Computed values

Calculations on C10H8N2O3S (P-1) with r²SCAN+rVV10 shifted to the HSE06 gap yield an onset of direct absorption at 1 per μm of 3.79 eV, a calculated onset above band gap of 0.04 eV, an onset of direct absorption at 10 per μm of 3.94 eV, a direct absorption at 589 nm of 0.00 per μm and an efficiency of an ideal solar cell 0.5 μm thick by direct absorption of 0.3 %. Calculations on ordered Cs0.5Na0.5ClO4 (R-3m) with r²SCAN shifted to the HSE06 gap yield an onset of direct absorption at 1 per μm of 8.81 eV, a calculated onset above band gap of 0.98 eV, an onset of direct absorption at 10 per μm of 9.03 eV, a direct absorption at 589 nm of 0.00 per μm and an efficiency of an ideal solar cell 0.5 μm thick by direct absorption of 0.0 %.